First-principles data

Dy2Fe12P7 [Pm]
functional: DFT-r2SCAN
shear modulus: 75.8 GPa
Young's modulus: 189 GPa
Poisson ratio: 0.25
density: 7.46 g/cm³
hydrostatic bulk modulus: 125 GPa
universal anisotropy index: 0.30

ZnMnSe$_{2}$ [P3m1]
functional: DFT-r2SCAN
shear modulus: 20.7 GPa
Young's modulus: 55.5 GPa
Poisson ratio: 0.34
density: 4.83 g/cm³
hydrostatic bulk modulus: 57.4 GPa
universal anisotropy index: 0.23
experiment: Zn0.5Mn0.5Se (alloy): bulk modulus 55 GPa (ultrasonic); Zn0.5Mn0.5Se (alloy, wurtzite, P63mc): density 4.7869 g/cm³ (X-ray density, X-ray diffraction)

InZr$_{2}$(PO$_{4}$)$_{3}$ [R$\bar{3}$c]
functional: DFT-r2SCAN
shear modulus: 49.7 GPa
Young's modulus: 132 GPa
Poisson ratio: 0.32
density: 3.60 g/cm³
hydrostatic bulk modulus: 125 GPa
universal anisotropy index: 0.71

Nb$_{2}$PdSe$_{6}$ [C2/m]
functional: DFT-r2SCAN
shear modulus: 16 GPa
Young's modulus: 42 GPa

mercurous tungstate [C2/c]
functional: DFT-r2SCAN
shear modulus: 19 GPa
Young's modulus: 53 GPa

Mg2SeS [R3m]
functional: DFT-r2SCAN
shear modulus: 19 GPa
Young's modulus: 52 GPa

VRh$_{4}$Zn$_{2}$Sn [P4/mmm]
functional: DFT-r2SCAN
shear modulus: 78.0 GPa
Young's modulus: 207 GPa
Poisson ratio: 0.33
density: 10.4 g/cm³
hydrostatic bulk modulus: 200 GPa
universal anisotropy index: 0.64

NiInCr$_{4}$Se$_{8}$ [F$\bar{4}$3m]
functional: DFT-r2SCAN
shear modulus: 32.2 GPa
Young's modulus: 84.3 GPa
Poisson ratio: 0.31
density: 5.66 g/cm³
hydrostatic bulk modulus: 73.1 GPa
universal anisotropy index: 0.06

Ba$_{4}$Ag$_{2}$Au [C2/m]
functional: DFT-r2SCAN
shear modulus: 9.2 GPa
Young's modulus: 23.5 GPa
Poisson ratio: 0.28
density: 5.45 g/cm³
hydrostatic bulk modulus: 16.4 GPa
universal anisotropy index: 1.6

HgCd2Te3 [Cmc21]
functional: r2SCAN+rVV10
shear modulus: 13.0 GPa
Young's modulus: 35.3 GPa
Poisson ratio: 0.36
density: 6.45 g/cm³
hydrostatic bulk modulus: 42.5 GPa
universal anisotropy index: 0.31

La$_{3}$Pd$_{3}$Bi$_{4}$ [I$\bar{4}$3d]
functional: r2SCAN+rVV10
shear modulus: 22.5 GPa
Young's modulus: 61.4 GPa
Poisson ratio: 0.37
density: 9.94 g/cm³
hydrostatic bulk modulus: 75.9 GPa
universal anisotropy index: 0.02

Ca$_{2}$FePdO$_{6}$ [P2$_{1}$/c]
functional: DFT-r2SCAN
shear modulus: 61 GPa
Young's modulus: 164 GPa

Cu3Ga2(SeO3)6 [P21/c]
functional: DFT-r2SCAN
shear modulus: 32 GPa
Young's modulus: 81 GPa

Ba$_{2}$Sn$_{6}$Bi [P$\bar{3}$m1]
functional: DFT-r2SCAN
shear modulus: 10.7 GPa
Young's modulus: 29.7 GPa
Poisson ratio: 0.38
density: 6.82 g/cm³
hydrostatic bulk modulus: 42.0 GPa
universal anisotropy index: 1.2

copper iron selenide [P$\bar{4}$2m]
functional: DFT-r2SCAN
shear modulus: 21.1 GPa
Young's modulus: 53.9 GPa
Poisson ratio: 0.28
density: 5.53 g/cm³
hydrostatic bulk modulus: 39.9 GPa
universal anisotropy index: 0.10
experiment: CuFeSe2 (eskebornite, Pm-3m): density 5.35 g/cm³ (directly measured)

Ti$_{3}$V$_{3}$Pt$_{2}$ [R32]
functional: DFT-r2SCAN
shear modulus: 95.8 GPa
Young's modulus: 245 GPa
Poisson ratio: 0.28
density: 9.66 g/cm³
hydrostatic bulk modulus: 184 GPa
universal anisotropy index: 0.04

LiMnAs [P4/nmm]
functional: DFT-r2SCAN
shear modulus: 36.1 GPa
Young's modulus: 86.6 GPa
Poisson ratio: 0.20
density: 4.17 g/cm³
hydrostatic bulk modulus: 48.0 GPa
universal anisotropy index: 0.04
experiment: density 4.02 g/cm³ (LiMnP type, measured density)

Ta2Se [C2/m]
functional: DFT-r2SCAN
shear modulus: 69 GPa
Young's modulus: 179 GPa

Cs$_{3}$TiBr$_{6}$ [C2/c]
functional: r2SCAN+U+rVV10
shear modulus: 5.0 GPa
Young's modulus: 13.2 GPa
Poisson ratio: 0.31
density: 3.79 g/cm³
hydrostatic bulk modulus: 8.9 GPa
universal anisotropy index: 2.3

L12 TiPd3 [Pm-3m]
functional: DFT-r2SCAN
shear modulus: 93 GPa
Young's modulus: 241 GPa

Er(ClO$_{4}$)$_{3}$·H$_{2}$O [P$\bar{1}$]
functional: DFT-r2SCAN
shear modulus: 12.4 GPa
Young's modulus: 31.7 GPa
Poisson ratio: 0.28
density: 3.40 g/cm³
hydrostatic bulk modulus: 20.5 GPa
universal anisotropy index: 2.8

BeWN2 [P63mc]
functional: DFT-r2SCAN
shear modulus: 195 GPa
Young's modulus: 483 GPa

CoNi$_{3}$ [I4/mmm]
functional: DFT-r2SCAN
shear modulus: 98.7 GPa
Young's modulus: 258 GPa
Poisson ratio: 0.30
density: 9.25 g/cm³
hydrostatic bulk modulus: 220 GPa
universal anisotropy index: 1.5

FeIrO$_{4}$ [Cmmm]
functional: DFT-r2SCAN
shear modulus: 92.2 GPa
Young's modulus: 242 GPa

SiBiP [P3m1]
functional: r2SCAN+rVV10
shear modulus: 20.2 GPa
Young's modulus: 52.4 GPa
Poisson ratio: 0.29
density: 5.99 g/cm³
hydrostatic bulk modulus: 35.0 GPa
universal anisotropy index: 14

RhPt$_{4}$ [I4/m]
functional: DFT-r2SCAN
shear modulus: 87 GPa
Young's modulus: 234 GPa

SrNi$_{2}$Cu [R$\bar{3}$m]
functional: DFT-r2SCAN
shear modulus: 33.4 GPa
Young's modulus: 87.3 GPa
Poisson ratio: 0.31
density: 6.00 g/cm³
hydrostatic bulk modulus: 71.5 GPa
universal anisotropy index: 5.4

LaCu$_{5}$ [F$\bar{4}$3m]
functional: DFT-r2SCAN
shear modulus: 26.1 GPa
Young's modulus: 72.4 GPa
Poisson ratio: 0.39
density: 8.32 g/cm³
hydrostatic bulk modulus: 106 GPa
universal anisotropy index: 0.06

BaO [P63/mmc]
functional: DFT-r2SCAN
shear modulus: 30 GPa
Young's modulus: 80 GPa
experiment: BaO (rock salt, Fm-3m): shear modulus 35.37 GPa (298 K, adiabatic, Hill average of single-crystal constants, ultrasonic pulse)

Na$_{6}$IrO$_{6}$ [R$\bar{3}$]
functional: DFT-r2SCAN
shear modulus: 34.5 GPa
Young's modulus: 83.8 GPa
Poisson ratio: 0.21
density: 4.27 g/cm³
hydrostatic bulk modulus: 44.4 GPa
universal anisotropy index: 1.6

MgRh$_{2}$B$_{2}$ [I4/mmm]
functional: DFT-r2SCAN
shear modulus: 92.8 GPa
Young's modulus: 242 GPa
Poisson ratio: 0.30
density: 7.21 g/cm³
hydrostatic bulk modulus: 202 GPa
universal anisotropy index: 0.84

Ba3Y2O5Cl2 [I4/mmm]
functional: DFT-r2SCAN
shear modulus: 34.7 GPa
Young's modulus: 89.6 GPa
Poisson ratio: 0.29
density: 5.05 g/cm³
hydrostatic bulk modulus: 69.5 GPa
universal anisotropy index: 0.70